DFT results

4H-silicon carbide, B$_{\mathrm{C}}$–As$_{\mathrm{Si}}$ center / HSE06 hybrid DFT (remark: shallow levels aren't counted) / most positive stable charge state 1 e / q$_{min}$ (most negative stable charge) 0 e
2H-molybdenum disulphide, Re$_{\mathrm{Mo}}$–F$_{\mathrm{S}}$ center / HSE06 hybrid DFT (remark: shallow levels aren't counted) / most positive stable charge state 1 e / q$_{min}$ (most negative stable charge) -1 e
IGZO (space group P2/m, no. 10), point defect Vac$_{\mathrm{Zn}}$, ordered mixed crystal / HSE06 hybrid DFT (remark: the host may rearrange around v_Zn(+1); a lower state of v_Zn(+1) may be missing; shallow levels aren't counted) / most positive stable charge state 1 e
baddeleyite-type hafnia, N$_{\mathrm{i}}$–H$_{\mathrm{i}}$ center / HSE06 hybrid DFT (remark: H_i–N_i can rearrange into a lower defect; shallow levels aren't counted) / most positive stable charge state 4 e
rutile TiO2 (space group P42/mnm), interstitial H / HSE06 hybrid DFT (remark: sensitive to the host's soft mode; shallow levels aren't counted) / most positive stable charge state 1 e / q$_{min}$ (most negative stable charge) 0 e
beta-silicon nitride (space group P6$_{3}$/m, no. 176), O$_{\mathrm{N}}$–C$_{\mathrm{N}}$ center / HSE06 hybrid DFT (remark: shallow levels aren't counted) / most positive stable charge state 2 e
α-aluminum oxide (space group R$\bar{3}$c, no. 167), Zr$_{\mathrm{Al}}$–Zr$_{\mathrm{Al}}$ center / HSE06 hybrid DFT (remark: shallow levels aren't counted) / most positive stable charge state 2 e / q$_{min}$ (most negative stable charge) -2 e